InTlAg2I4 [P2/m]; r2SCAN meta-GGA; unit-cell volume 279.5 Å³; number of formula units Z 1; volume per atom 34.94 Å³
tolbachite (CuCl2) [C2/m]; PBE0; unit-cell volume (6 atoms) 159.5 Å³
Al2InBa3O8 [C2/m]; r2SCAN meta-GGA; unit-cell volume 427.3 Å³; number of formula units Z 2
Cs2AuBr7 [I4/mmm]; r2SCAN meta-GGA; unit-cell volume (Z = 2) 753.7 Å³
Ru2RhAgAl6 [Amm2]; GGA-PBEsol; unit-cell volume 280.4 Å³; number of formula units Z 2
AgPdSc2 [P4/mmm]; BEEF-vdW; unit-cell volume 78.26 Å³; number of atoms in the cell 4; volume per atom 19.56 Å³
matlockite (PbFCl) [P4/nmm]; GGA-PBE; unit-cell volume 127.5 Å³; number of atoms in the cell 6; volume per atom 21.25 Å³
Hf2TiSiO8 [I-4m2]; PBE+U; unit-cell volume (24 atoms) 281.9 Å³
Ti3Ru2Ga [P4/mmm]; MS-B86bl; unit-cell volume (6 atoms) 89.11 Å³
Zn2SSe [P3m1]; Stillinger-Weber (force field); unit-cell volume 85.70 Å³; number of atoms in the cell 4
Pd5Ti3 [P4/mmm]; BEEF-vdW; unit-cell volume (Z = 1) 127.3 Å³
In4P2AsSb [P3m1]; HSE06 hybrid DFT; unit-cell volume 228.6 Å³; number of atoms in the cell 8
ordered GaTe0.5Se0.5 [R3m]; PET-OMAD-S+D3(BJ) (machine-learned potential); unit-cell volume (hexagonal axes) 303.4 Å³; number of atoms in the cell 12; volume per atom 25.28 Å³
FeMn2O5 [Cmcm]; r2SCAN+U; unit-cell volume 352.6 Å³; number of formula units Z 4
GaAgSiSe4 [Pc]; r2SCAN+rVV10; unit-cell volume (14 atoms) 338.0 Å³
rock-salt CsCl [Fm-3m]; PET-OMat-S (machine-learned potential); unit-cell volume (Z = 4) 355.1 Å³
TiNb5Si3 [R3]; r2SCAN meta-GGA; unit-cell volume (hexagonal axes, Z = 3) 475.0 Å³
N2O4IF5 [P-1]; r2SCAN+rVV10; unit-cell volume (24 atoms) 315.6 Å³
L-antimony(III) oxide fluoride; GGA-PBE; unit-cell volume (12 atoms) 221.8 Å³
YTaNb2O6 [Amm2]; r2SCAN meta-GGA; unit-cell volume (20 atoms) 255.4 Å³
Ga2In2Se5Te [Cm]; rVV10; unit-cell volume 564.1 Å³; number of formula units Z 2; volume per atom 28.20 Å³
Al4Ru5Nb [P4/mmm]; GGA-PBEsol; unit-cell volume (Z = 1) 137.1 Å³
RaZnSbP [P4/nmm]; r2SCAN+rVV10; unit-cell volume (8 atoms) 218.3 Å³; volume per atom 27.29 Å³
Mo2W8NbTa [P-1]; GGA-PBEsol; unit-cell volume 190.6 Å³; number of formula units Z 1